KMnF3 (Pnma) was studied in r2SCAN+U, where its energy above hull equals 0.0 meV/atom and its density equals 3.42 g/cm³. When KMnF3 (perovskite, Pm-3m) is measured, the density is 3.38 g/cm³ (X-ray density).

Within r2SCAN+rVV10, PbAs4Te7 (P-3m1) is found to have an energy above hull of 37 meV/atom, a cohesive energy of 2.79 eV/atom, a density of 6.68 g/cm³ and a formation energy with spin-orbit coupling of -0.035 eV/atom.